DFT results

## Ti<sub>2</sub>N<sub>2</sub>ICl (space group P2/c, monoclinic)
r²SCAN+rVV10 results
calculated excess of a free layer's least direct gap over its band gap: 0.00 eV
depth of a free layer's highest filled level below the vacuum's: 6.47 eV
step in the vacuum level across a free layer: 0.00 eV
calculated excess of a free layer's band gap over the crystal's: 0.01 eV
net moment of a free layer: 0 μB per nm²

## ThBeGe (thorium beryllium germanide) (space group P6<sub>3</sub>/mmc, hexagonal), wavelength: 633, thickness: 10
r²SCAN+rVV10, from the optical spectrum results
plasma energy of the free electrons: 3.14 eV

## Sr3Ag2Te2 (space group R-3m)
r²SCAN results
magnetic moment: 0.0 μB/atom

## Ga3P2As (space group P3m1), neutral Ga vacancy (next to 4 P), 24-atom cell, from the pure elements
GGA-PBEsol results
remark: doubtful: it includes the strain energy of another functional's geometry
formation energy: 4.1 eV